DFT results

Ag₂KPS₄ in I4̄2m, no. 121
functional: DFT (PBEsol)
unit cell volume: 350.4 Å³
number of atoms in the cell: 16

NbTaCN in P3m1, no. 156
functional: DFT (PBEsol)
unit cell volume (Z = 1): 42.72 Å³

fluorite-type CuAl₂
functional: DFT (PBEsol)
unit cell volume (12 atoms): 188.1 Å³
volume per atom: 15.68 Å³

CoLi₂TeO₆ in R3̄, no. 148
functional: r²SCAN+U
unit cell volume (hexagonal axes): 279.0 Å³
number of formula units Z: 3

BaLiBr₃ in Pnma, no. 62
functional: DFT (r2SCAN)
unit cell volume (20 atoms): 579.4 Å³

Sn2Pb2S3Se in Cm
functional: PET-OMat-S (machine-learned potential)
unit cell volume: 430.1 Å³
number of formula units Z: 2

PrPb₂I₇ in P1̄, no. 2
functional: r²SCAN+rVV10
unit cell volume: 449.5 Å³
number of formula units Z: 1

ZnBa₂P₂ in Ibam, no. 72
functional: MS1
unit cell volume (Z = 4): 578.3 Å³

Li3V4FeO12 in C2
functional: PBE+U
unit cell volume (Z = 2): 482.0 Å³

wurtz-stannite CdLi₂GeS₄
functional: SCAN
unit cell volume: 338.9 Å³
number of formula units Z: 2

Na2MgIn in F-43m
functional: DFT (r2SCAN)
unit cell volume: 405.1 Å³
number of atoms in the cell: 16

PbZnTe2 in P-4m2
functional: PBEsol+U
unit cell volume: 143.3 Å³
number of formula units Z: 1

GaAlAu in F4̄3m, no. 216
functional: DFT (PBEsol)
unit cell volume: 218.0 Å³
number of formula units Z: 4

Sn₂Zr₄CN in P3̄m1, no. 164
functional: PET-OMAD-S (machine-learned potential)
unit cell volume: 137.6 Å³
number of atoms in the cell: 8
volume per atom: 17.19 Å³

HfZrS4 in C2/c
functional: HSE06+D3
unit cell volume: 551.2 Å³
number of atoms in the cell: 24

PbC₁₀N₂H₈Br₂ in C2/m, no. 12
functional: r²SCAN+rVV10
unit cell volume (46 atoms): 614.1 Å³

AlSi₅Mo₂Ru₄ in I4/mmm, no. 139
functional: r²SCAN+SOC
unit cell volume: 310.6 Å³
number of formula units Z: 2

Co₃CuO₄ in P2₁/m, no. 11
functional: r²SCAN+U
unit cell volume: 156.8 Å³
number of atoms in the cell: 16

Sn₄C₃Ge in I4̄2m, no. 121
functional: DFT (r2SCAN)
unit cell volume (Z = 2): 300.4 Å³

TaTi in Cmmm, no. 65
functional: rev-vdW-DF2
unit cell volume (4 atoms): 69.60 Å³
volume per atom: 17.40 Å³

SnGe2Se3 in I4/mmm
functional: SevenNet-0 (machine-learned potential)
unit cell volume: 298.7 Å³
number of atoms in the cell: 12

MnLaGeH in P4/nmm, no. 129
functional: DFT (r2SCAN)
unit cell volume: 141.8 Å³
number of atoms in the cell: 8
volume per atom: 17.73 Å³

BiSr₄SbO in I4mm, no. 107
functional: r²SCAN+rVV10
unit cell volume: 431.9 Å³
number of atoms in the cell: 14

GaTi₂N in R3̄m, no. 166
functional: rev-vdW-DF2
unit cell volume (hexagonal axes, 12 atoms): 155.1 Å³